According to r2SCAN+U, kieserite-type CoSO4·H2O has a mh* along b of 4.2 m0, a hole effective mass at 3° from the normal to the ab plane of 5.5 m0 and a hole mass 3° off the a-axis of 17 m0. According to r2SCAN meta-GGA, Y2CS [P6_3/mmc] has a harmonic mean of the directional hole effective masses of 0.394 m0. According to HSE06 hybrid DFT, In2Ga4AsP3BiSb [C2] has a mixing enthalpy with respect to C2 In2Ga4AsP3Sb2 and C2 In2Ga4AsP3Bi2 of 1.728 meV per atom. According to r2SCAN meta-GGA, bismuth incorporated on the copper sublattice (site 1 of 2) in barium copper oxide (BaCu3O4) [Cmmm] (16.7% Bi-doped) has a density of states N(E) averaged over approximately EF ± 0.4 eV of 0.193 states/eV per atom, a spin polarization P close to the Fermi level of -65.15 %, a net spin magnetic moment per cell of 2 μ_B and a maximum local spin moment of 0.523 μ_B. According to r2SCAN meta-GGA, Ti3Y on amorphous ZrO2 (remark: a learned potential made the glass) has a work function Φ of the detached electrode of 3.22 eV and a rigid work of separation of 4.54 J m⁻². According to r2SCAN+rVV10 shifted to the HSE06 gap, C22H30NiS4 [P-1] has a n(589 nm) at 44° from the a axis of 1.75, a principal refractive index at 589 nm (17° from b) of 1.81 and a n(589 nm) at 41° from c of 1.92. According to r2SCAN shifted to the HSE06 gap, alpha-bismuth orthoniobate has a refractive index n along [100] at λ = 589 nm of 2.33, a refractive index for 589 nm light polarised parallel to the b-axis of 2.38 and a nc(589 nm) of 2.36. According to HSE06+D3(BJ), GaB2N2P [P3m1] (lattice fixed to that of AlB2N2P) (remark: doubtful) has a density of states N(E) averaged over approximately EF ± 0.4 eV of 0.080 states/eV per atom. At the r2SCAN with HSE06 band edges level, interstitial Rh in ScRhF6 [R-3] shows a (−1/0) charge transition level above the VBM of 3.79 eV and a (−1/0) charge transition level below the CBM of 0.53 eV. At the r2SCAN+rVV10 level, RhBrCl2 [C2/m] shows an E above hull of 1 meV per atom, an E_coh of 3.29 eV per atom and a theoretical density of 4.56 g/cm^3. According to r2SCAN meta-GGA, LaCuSnSe2S [Cmcm] has an occupied Sn 5s band center relative to the valence band maximum of -5.89 eV, an occupation n_5p per Sn atom of 1.5, an occupation n_4p per Se atom of 4.6, an occupied Se 4p band center relative to the valence band maximum of -2.62 eV, an occupation n_3p per S atom of 4.8 and an occupied S 3p band center relative to the valence band maximum of -2.98 eV. At the r2SCAN meta-GGA level, V2MoRu [P4/mmm] shows a wavelength at the reflectance minimum of 430 nm and a dip reflectivity R_dip of 58 %. At the r2SCAN with HSE06 band edges level, magnesium incorporated on the scandium sublattice in yttrium scandium nitride (Y2ScN3) [P-3m1] shows a (−1/0) charge transition level above the VBM of 0.00 eV and a (−1/0) charge transition level below the CBM of 0.99 eV. According to r2SCAN meta-GGA, CeGdZn2As2O2 [P4mm] has a total magnetic moment per atom of 0.75 Bohr magnetons per atom. At the r2SCAN meta-GGA level, intermetallic Pd6Pt2Al [P4_2/mnm] shows a L* value of 86, a CIELAB a* (+ red, − green) of 1, a CIELAB b* of 4 and a CIELAB chroma C* of 5. At the HSE06 hybrid DFT level, BiCuS2 [R-3m] shows a computed smallest valence-to-conduction band separation at the same k-point of 2.46 eV, a bandgap calculated with spin–orbit coupling (SOC) of 1.04 eV and a computed smallest direct gap including spin–orbit coupling (SOC) of 1.84 eV. In experiments on BiCuS2 (Pnma), the band gap is 1.65 eV. At the r2SCAN+SOC level, the (100) face of intermetallic Sr2PtZn [P2_1/m] (11.5 Å slab) shows a work function φ of 3.06 eV. At the r2SCAN with HSE06 band edges level, fluorine incorporated on the oxygen sublattice in rutile (titanium(IV) oxide) (under the most favorable growth conditions for the defect) (remark: further charges may be stable) shows an energy of defect formation with the Fermi level at the gap centre of -1.23 eV. At the r2SCAN meta-GGA level, ZrCo2Ag [P4/mmm] shows a maximum on-site magnetic moment of 0.86 μ_B, a spontaneous magnetization of 0.17 T, an unsigned degree of spin polarisation at EF of 83 % and a magnetic energy difference ΔE = E_other − EFM (lowest-energy other order) of 20 meV per magnetic atom. At the PET-OMAD-S (machine-learned potential) level, intermetallic Mg2Hf2Pd [I4/mmm] shows an E_f of -0.18 eV per atom. At the r2SCAN meta-GGA level, intermetallic Ba4AgIn2 [I4/mmm] shows an intensity reflection coefficient at 450 nm of 40 %, an intensity reflection coefficient at 550 nm of 45 %, an intensity reflection coefficient at 633 nm of 51 % and an intensity reflection coefficient at 650 nm of 51 %. According to r2SCAN meta-GGA, intermetallic Mg3VRh4 [R-3m] has a density of states N(E) averaged over approximately EF ± 0.2 eV of 0.436 states/eV per atom. According to r2SCAN + SOC, tetrachloro(2,2'-bipyridine)platinum(IV) (PtC10N2H8Cl4) [P-1] has a spin splitting ΔEVB of 0.00 meV, a valence-band spin-splitting coefficient α of 0.00 eV Å, a conduction-band spin splitting Δc of 0.00 meV and a conduction-band spin-splitting coefficient α of 0.00 eV Å. According to r2SCAN meta-GGA, intermetallic Ho6Mn23 [Fm-3m] has an occupation n_5d per Ho atom of 2.3, an occupied Ho 5d band center relative to the Fermi level of -2.00 eV, an occupation n_3d per Mn atom of 5.6 and an occupied Mn 3d band center relative to the Fermi level of -3.06 eV.